First-principles data

Na3Se4Ta (space group #121) by r2SCAN meta-GGA -> theoretical E_g (direct) 2.871 eV
AsBaRb (space group #216) by DFT (PBEsol) -> ν_H 0.319, speed of sound (longitudinal, polycrystalline) 2.929 km s⁻¹, aggregate shear-wave velocity V_S 1.510 km s⁻¹, Debye temperature from elastic wave velocities 146.8 K
MgSe7Y4 (space group #8) by DD-RSH-CAM -> theoretical E_g (direct) 2.221 eV
CuKSe3Zr (space group #63) by HSE06 + spin-orbit coupling -> σ_a/τ (undoped, 600 K) 0.0023 ×10¹⁸ per Ω m s, σ_a/τ (undoped, 900 K) 0.086 ×10¹⁸ per Ω m s, intrinsic c-axis conductivity per unit relaxation time (σ_c/τ) at T = 600 K 0.00055 ×10¹⁸ per Ω m s, intrinsic c-axis conductivity per unit relaxation time (σ_c/τ) at T = 900 K 0.021 ×10¹⁸ per Ω m s
Hf2RhAg3 (space group P4mm) by DFT (PBEsol) -> lowest optical-branch frequency at the BZ center (negative for an imaginary mode) 78.16 1/cm
Cu (001) coating on Sr2TiO4 (001) by r2SCAN+rVV10 with HSE06 band edges -> Schottky barrier to the conduction band 0.425 eV
ordered CdSiAs0.5P1.5 (space group #5) by phonons at Γ and the response to a field (r2SCAN) -> static dielectric constant used in AMSET 12.5, effective polar phonon energy 34 meV
PtSTe/PtSe2 heterobilayer by r2SCAN+rVV10 -> binding energy per unit area 15.30 meV Å⁻², d_int 3.599 Å, interfacial dipole -0.265 eV
SnYZn (space group #194), single Sn ↔ Zn site swap, charge: 0 by r2SCAN meta-GGA -> formation energy of a close antisite pair 1.33 eV
AgBaSbSr (space group #216), absolute temperature 300 K by r2SCAN+rVV10 -> cubic-to-harmonic force ratio in percent at classical thermal displacements 24, four-phonon percentage of the total scattering rate of heat-carrying phonons 14, wave-like tunneling share of κ_L in percent 10
amorphous Si82Y11P7 oxide by r2SCAN meta-GGA (remark: a learned potential made the glass) -> static dielectric constant ε_0 4.832
Ca3Ga2Hf2O12Si (space group #142), temperature: 300, mass of: Hf, mass: 118.7 by Boltzmann equation in r2SCAN, with Hf's mass set to 118.7 -> mean phonon Γ/ω at 300 K (r2SCAN BTE, atomic mass of one species altered) 1.50 %, relative coherence contribution to the lattice thermal conductivity at 300 K (BTE, r2SCAN, one element's mass changed) 15.66 %, four-phonon contribution to the total scattering rate of heat-carrying phonons at 300 K with one element's mass modified (BTE, r2SCAN) 5.1 %, κ-weighted median phonon MFP at 300 K with mass substitution on one element (Boltzmann transport, r2SCAN meta-GGA) 45.8 nm
ordered Ba0.5Ca0.5MgSi (space group #164), absolute temperature 300 K by r2SCAN meta-GGA (remark: metallic, and in good metals electrons carry most of the heat; the lattice part leaves out scattering by electrons, so may be too high) -> lattice contribution to the thermal conductivity parallel to a 2.2 W/(m·K), κ_L along b 2.2 W/(m·K), LTC along the c-axis 0.96 W/(m·K)
Li8NpO6 (space group #148) by r2SCAN meta-GGA -> formation energy from the elements -2.31 eV per atom
LaPSc (space group #139), Y replacing Sc, 1/10 substitution by r2SCAN+SOC (remark: doubtful: it includes the strain energy of another functional's geometry) -> ΔE_sub 0.37 eV
CsHoCdTe3 (space group Cmcm), N on Te's site, site 8f at 0 0.38 0.54 by DD-RSH-CAM (remark: 4f levels left out) -> (-1/+1) CTL above the VBM 0.63 eV, (-1/+1) CTL below the CBM 1.91 eV
Rh2ScSn2 (space group #59) by r2SCAN meta-GGA -> Sn 5p electron count per atom (filled states) 2.7, occupied Sn 5p band centre relative to E_F -3.38 eV
Pd6AgAl (space group P4/mmm) by r2SCAN meta-GGA -> interband imaginary permittivity ε″ at 3 eV 9.0, interband imaginary permittivity ε″ at 5 eV 5.3
IrMgScZr (space group #216) by r2SCAN meta-GGA -> N(E_F) including spin-orbit coupling 0.18 per eV per atom, binding energy per atom relative to free atoms (SOC included) 4.96 eV per atom
At2K2ORb2 (space group #139) by r2SCAN+rVV10 -> main component V_zz of the EFG tensor at At -1.11 ×10²¹ V/m², electric field gradient asymmetry η at the astatine nucleus 0.00
Hg2As3P (space group Cm) by r2SCAN+rVV10 (remark: without scattering by electrons; metallic, and in good metals electrons carry most of the heat; the lattice part leaves out scattering by electrons, so may be too high) -> lattice thermal conductivity along the a axis at 300 K from the Boltzmann transport equation with r2SCAN 3.56 W/(m·K), lattice contribution to the thermal conductivity along b at 300 K (Boltzmann transport, r2SCAN meta-GGA) 7.47 W/(m·K), lattice thermal conductivity along the c axis at 300 K (BTE, r2SCAN) 9.51 W/(m·K), lattice contribution to the thermal conductivity at 300 K (directional average, single isotope per element, r2SCAN + BTE) 6.13 W/(m·K), r2SCAN-BTE phonon thermal conductivity at 300 K, maximised over all directions 9.52 W/(m·K)
Ge12LaPt4 (space group #204) by r2SCAN meta-GGA -> formation energy from the elements -0.42 eV per atom
ordered zinc-blende In0.5Ga0.5As, Br hopping between interstitial positions, +1 charge state by r2SCAN meta-GGA (remark: not checked against measurements) -> diffusion barrier in the (0 0 1) plane 1.22 eV
Cr2(SO4)3 (chromic sulphate) (space group #148), absolute temperature 600 K by r2SCAN+U -> cubic-to-harmonic force ratio in percent at classical thermal displacements 19